Simulation summary

r2SCAN+rVV10 gives Y3LaAs4 (Cmmm, no. 65) an energy above hull of 18 meV/atom, a cohesive energy of 5.50 eV/atom, a states at Fermi level of 0.07 per eV per atom, an unenhanced Sommerfeld coefficient of 1.36 mJ/(mol K²) and a density of 5.70 g/cm³.

r²SCAN predicts that NbWMo4 (Cmmm) has an energy above hull of 0.0 meV/atom, a cohesive energy of 6.23 eV/atom, a states at Fermi level of 0.46 per eV per atom, an unenhanced Sommerfeld coefficient of 6.54 mJ/(mol K²), a density of 11.42 g/cm³ and a formation energy with spin-orbit coupling of -0.068 eV/atom.

r²SCAN predicts that RuPdPt2 (R-3m) has an energy above hull of 42 meV/atom, a cohesive energy of 5.44 eV/atom, a states at Fermi level of 1.43 per eV per atom, an unenhanced Sommerfeld coefficient of 13.52 mJ/(mol K²), a density of 16.86 g/cm³ and a formation energy with spin-orbit coupling of -0.001 eV/atom.

r²SCAN gives K6O3F (P21/m, no. 11) an energy above hull of 90 meV/atom, a cohesive energy of 2.88 eV/atom, a states at Fermi level of 0.67 per eV per atom, an unenhanced Sommerfeld coefficient of 15.7 mJ/(mol K²) and a density of 2.31 g/cm³.